Computed values

Q: What does r2SCAN give for Li4Zn(NH2)6 (C2221)?
A: The vibrational free energy (50 K) is 194 meV/atom, the vibrational free energy (100 K) is 193 meV/atom, the vibrational free energy (200 K) is 188 meV/atom, the vibrational free energy (298 K) is 178 meV/atom, the vibrational free energy (600 K) is 121 meV/atom and the vibrational free energy (1000 K) is 5 meV/atom.

Task: estimate the r2SCAN with HSE06 band edges result for Y$_{6}$SeO$_{12}$ (No. 148).
Answer: p type limit above valence band 0.85 eV and n type limit below conduction band 1.49 eV

Task: estimate the r2SCAN result for BaZnW$_{2}$Te$_{6}$ (No. 12).
Answer: net magnetic moment 0.00 μB/atom

Task: estimate the r2SCAN+rVV10 result for Y$_{2}$RhBi (No. 11).
Answer: mean interband ε2 from 800 to 2500 nm 26